Computed values

PET-MAD-S 1.6 (machine-learned potential) predicts that AlCu (R-3m) has a unit cell volume (hexagonal axes, Z = 3) of 80.23 Å³ and a volume per atom of 13.37 Å³.